Ti2CN in R-3m, (10-14) surface
functional: r²SCAN
remark: on (10−14), with the saddle 0.15 eV below the gas
dissociative adsorption barrier of gas-phase H₂O (r2SCAN): 0.00 eV

tetragonal Al₂CaTe₄ in P4/nbm, native Al interstitial
functional: r²SCAN+rVV10 with HSE06 band edges
remark: further charges may be stable
no. of unpaired e⁻ (charge +2): 1
no. of unpaired e⁻ (charge +1): 0.00

L12 Pd₃V, ε_biax = +2.4% in the (111) plane
functional: r²SCAN
remark: not the ground state
lowest q = 0 optical phonon frequency ν_opt (minus sign if imaginary): 111.3 cm-1

monoclinic Mg(HSO₄)₂ (magnesium hydrogen sulfate) in P2₁/c
functional: r²SCAN
electron Fröhlich parameter αe: 2.32
Eb (electron polaron): 179 meV
electron polaron mass: 0.86 m_0
Fröhlich α (holes): 6.19
effective LO phonon energy ħω_LO: 75 meV